orthorhombic CaO3Sn was studied in r2SCAN+U (on a learned potential's structures, which DFT didn't relax again where its forces were small, with any size correction from that potential's own relaxations), where its migration barrier for O by vacancies in all three directions equals 0.82 eV.